crystal	space group	case	method	remark	result
Li21Mg6Mn5N20	P1	-	r2SCANh	-	E_form -0.61 eV atom⁻¹
Sr3As2	Pnma	-	r2SCAN and r2SCAN+rVV10	-	frequency of the highest polar LO mode 202 cm⁻¹
BaVN3	P21/m, No. 11	-	r²SCAN	-	interband contribution to ε2 at 3 eV 11; interband contribution to ε2 at 5 eV 4.1
Ga3AlN4	P-43m, No. 215	point defect Va_Ga	r2SCAN with HSE06 band edges	further charges may be stable	N_unpaired (q = +3) 0.00; N_unpaired (q = 0) 3; N_unpaired (q = -1) 2; N_unpaired (q = -2) 1; N_unpaired (q = -3) 0.00
Ag2LaZn3	P6/mmm, No. 191	-	r²SCAN	-	bulk resistivity at room temperature 24.9 μΩ-cm
mullite-type Bi2Ga4O9	-	-	SCAN	-	aggregate shear modulus 56.3 GPa; polycrystalline Young's modulus E 143 GPa; Poisson's ratio (polycrystalline average) 0.269; elastic stiffness coefficient c11 145 GPa; elastic stiffness coefficient c12 73.8 GPa; elastic stiffness coefficient c13 63.4 GPa
RhIr4	I4/m, No. 87	-	r²SCAN	-	density of states at the Fermi energy 0.99 per eV per atom
Ta3Mo5	Immm, No. 71	-	r²SCAN	-	L* value 80; colour parameter a* 1; b* 1; C*ab 2